Within G0W0 from r2SCAN, MgSn2As2 (R-3m) (start: r²SCAN) is found to have a G0W0 electron lifetime at 2 eV of 8.4 fs, a hot-electron inelastic mean free path at 2 eV calculated with G0W0 of 5.7 nm, an inelastic lifetime τ of 2 eV holes in the G0W0 approximation of 13.7 fs, an inelastic scattering length of holes at 2 eV in the G0W0 approximation of 9.2 nm and a hot-electron inelastic mean free path at 5 eV calculated with G0W0 of 1.9 nm. Within G0W0 from r2SCAN, Y3Te2Se2 (C2/m) (start: r²SCAN) is found to have a G0W0 electron lifetime at 2 eV of 2.8 fs, a hot-electron inelastic mean free path at 2 eV calculated with G0W0 of 0.9 nm and a hot-electron inelastic mean free path at 5 eV calculated with G0W0 of 0.7 nm. TlIn2Pb (P4/mmm) was studied in G0W0 from r2SCAN, where its G0W0 electron lifetime at 2 eV equals 9.3 fs, its hot-electron inelastic mean free path at 2 eV calculated with G0W0 equals 12.2 nm, its hot-electron inelastic mean free path at 5 eV calculated with G0W0 equals 2.6 nm, its inelastic lifetime τ of 2 eV holes in the G0W0 approximation equals 7.8 fs and its inelastic scattering length of holes at 2 eV in the G0W0 approximation equals 8.2 nm.